Formula	Symmetry	Theory	Remark	Result
TaSn2 on O-terminated diamond(001)	-	r2SCAN with HSE06 band edges	this method failed its lab check	barrier height ΦBn 3.36 eV; barrier height ΦBp 1.94 eV
Li₂S₄SnSr	I4̄2m	r2SCAN meta-GGA	signs depend on the cell's orientation	piezoelectric coefficient d14 -9.0 pC/N; piezoelectric coefficient d36 -26.3 pC/N